Calculated properties

Crystal; Space group; Theory; Bulk modulus by the RPA [GPa]
MgInGaO4; R3m; the RPA on the bulk modulus (on r2SCAN's orbitals); 173.2